Computed values

r²SCAN, against HSE06's band edges run on W2BiKO8 (space group C2/c), N dopant on an O site (N_O) finished: defect's donor level, below the conduction-band bottom = 2.71 eV, defect's deepest level, from the nearer band edge = 1.17 eV, dopant acceptor level above the valence-band top = 1.17 eV
r²SCAN, against HSE06's band edges run on rankinite (Ca3Si2O7), N dopant on an O site (N_O) finished: defect's donor level, below the conduction-band bottom = 5.52 eV, depth of N's deepest level = 2.11 eV